[r2SCAN] HfTiP [P-62m]: cell volume (9 atoms) = 143.6 Å³
[r2SCAN] Ca-La-Ni compound CaLaNi4 [#166]: cell volume (hexagonal axes, Z = 6) = 562.0 Å³
[PBE+D3(BJ)] titanium rhenium selenide TiReSe4 [#187]: cell volume (Z = 1) = 121.2 Å³, volume per atom = 20.20 Å³
[WC] orthorhombic tridymite (silicon dioxide) [#20]: cell volume = 333.7 Å³, number of atoms in the cell = 24
[r2SCAN] V-Cr-Pd compound VCr5Pd2 [#115]: cell volume (Z = 1) = 101.0 Å³
[r2SCAN+U] strontium manganese oxide Sr5Mn3O12 [#148]: cell volume (hexagonal axes, Z = 3) = 831.0 Å³
[r2SCAN] Sc-Pt-Bi compound Sc5Pt2Bi [#63]: cell volume (Z = 4) = 680.0 Å³
[r2SCAN+rVV10] Gd2PCl2 [P-3m1]: cell volume (5 atoms) = 126.9 Å³
[r2SCAN+rVV10] indium tantalum selenide InTaSe4 [#12]: cell volume (Z = 2) = 300.2 Å³
[r2SCAN+D4] zirconium tantalum niobium telluride ZrTaNbTe6 [#149]: cell volume = 258.8 Å³, number of atoms in the cell = 9
[r2SCAN+rVV10] 1T-tantalum(IV) telluride [#164]: cell volume (Z = 1) = 81.99 Å³
[r2SCAN] Mn-Zn compound MnZn2 [#141]: cell volume = 333.8 Å³, number of atoms in the cell = 24
[PBE] AsCu2PSn [#99]: cell volume (Z = 1) = 101.0 Å³
[r2SCAN] Pt6InGe [I-42m]: cell volume = 252.6 Å³, number of formula units Z = 2
[r2SCAN] Ga3GeMg3Ni8Zr [#221]: cell volume (Z = 1) = 206.4 Å³, volume per atom = 12.90 Å³
[PBE] cesium nickel trichloride [#194]: cell volume (10 atoms) = 281.5 Å³
[SevenNet-0 (machine-learned potential)] GaBSb2 [R3m]: cell volume (hexagonal axes) = 275.3 Å³, number of atoms in the cell = 12
[HSE06] Cd3S4Se2Sn3 [#12]: cell volume = 564.4 Å³, number of atoms in the cell = 24
[r2SCAN] CuK2NbO3Te [#129]: cell volume = 285.4 Å³, number of atoms in the cell = 16, volume per atom = 17.84 Å³
[PBEsol] calcium monoaluminate [#11]: cell volume = 144.8 Å³, number of atoms in the cell = 14, volume per atom = 10.34 Å³
[r2SCAN] lithium aluminum disulfide [#26]: cell volume (8 atoms) = 157.9 Å³, volume per atom = 19.74 Å³
[r2SCAN] AsSc3Te2 [#12]: cell volume (24 atoms) = 572.2 Å³
[HSE06] BeO6Sb2 [#136]: cell volume (Z = 2) = 183.2 Å³
[r2SCAN] Ti-Ni-Cu compound Ti2Ni5Cu [#139]: cell volume = 186.2 Å³, number of formula units Z = 2